DFT results

compound & symmetry & method & result \\
\hline
cesium ruthenium arsenide CsRu$_{2}$As$_{2}$ & I4/mmm, No. 139 & SevenNet-l3i5 (machine-learned potential) & unit cell volume (Z = 2) 249.8 Å³ \\
tantalum platinum telluride TaPt$_{2}$Te$_{6}$ & C2/m, No. 12 & rev-vdW-DF2 & conventional cell volume (Z = 2) 479.9 Å³; volume per atom 26.66 Å³ \\
barium copper mercury oxide Ba$_{4}$Cu$_{2}$Hg$_{2}$O$_{9}$ & Pmmm, No. 47 & DFT-r2SCAN & conventional cell volume (17 atoms) 280.0 Å³ \\
4H-silver & P6$_{3}$/mmc, No. 194 & vdW-DF & unit cell volume 75.13 Å³; number of atoms in the cell 4 \\
SiGeC$_{2}$ & Pmn2$_{1}$, No. 31 & PET-OMat-S (machine-learned potential) & unit cell volume (8 atoms) 94.71 Å³ \\
C$_{11}$H$_{13}$NO & P2$_{1}$, No. 4 & r2SCAN+rVV10 & cell volume 446.7 Å³; number of atoms in the cell 52 \\
Co$_{3}$Ni intermetallic & Pmma, No. 51 & DFT-r2SCAN & cell volume 84.80 Å³; number of formula units Z 2 \\
rutile ruthenium(IV) oxide & - & MS2 & cell volume 62.34 Å³; number of formula units Z 2 \\
Cd$_{2}$HgSSe$_{2}$ & P3m1, No. 156 & DFT-HSE06 & conventional cell volume (6 atoms) 167.7 Å³; volume per atom 27.95 Å³ \\
yttrium titanium silicide YTiSi & P4/nmm, No. 129 & r2SCAN+rVV10 & cell volume (Z = 2) 123.2 Å³ \\
Zr$_{3}$NiIr$_{2}$ZnGa$_{2}$ & Amm2, No. 38 & DFT-r2SCAN & cell volume V 298.4 Å³; number of formula units Z 2; volume per atom 16.58 Å³ \\
HfNb2TaN4 & P3m1 & r2SCAN+SOC & volume of the unit cell (8 atoms) 86.73 Å³ \\
PdAl & P213 & MEAM (force field) & unit cell volume (Z = 4) 108.5 Å³ \\
Ti$_{3}$TaS$_{2}$Te$_{5}$Se & Pm, No. 6 & rVV10 & cell volume V 309.7 Å³; number of formula units Z 1 \\
Au$_{5}$FBr$_{4}$ & I4/mmm, No. 139 & DFT-PBE & unit cell volume 492.9 Å³; number of atoms in the cell 20 \\
Sc6TaO12 & R-3 & MACE-MPA-0 (machine-learned potential) & conventional cell volume (hexagonal axes, 57 atoms) 675.4 Å³ \\
wurtzite gallium arsenide & - & rSCAN & volume of the conventional unit cell (Z = 2) 91.66 Å³; volume per atom 22.91 Å³ \\
strontium calcium fluoride SrCa$_{2}$F$_{6}$ & P$\bar{3}$1m, No. 162 & vdW-DF-cx & cell volume V 149.2 Å³; number of atoms in the cell 9; volume per atom 16.58 Å³ \\
CaSbSe$_{2}$F & P4/nmm, No. 129 & rev-vdW-DF2 & unit cell volume 226.4 Å³; number of atoms in the cell 10 \\
manganese titanium oxide MnTi$_{2}$O$_{4}$ & I4$_{1}$/a, No. 88 & r2SCAN+U+rVV10 & volume of the unit cell 323.1 Å³; number of formula units Z 4 \\
Ti3AlC4 & Pm-3m & DFT-r2SCAN & unit cell volume (Z = 1) 80.32 Å³ \\
KZnPuS3 & Cmcm & r2SCAN+rVV10 & unit cell volume 599.5 Å³; number of atoms in the cell 24 \\
PdAs2 & Pa-3 & DFT-r2SCAN & unit cell volume 219.2 Å³; number of formula units Z 4; volume per atom 18.27 Å³ \\
TiSiS$_{4}$ & Cmmm, No. 65 & DFT-PBEsol & cell volume (12 atoms) 213.5 Å³ \\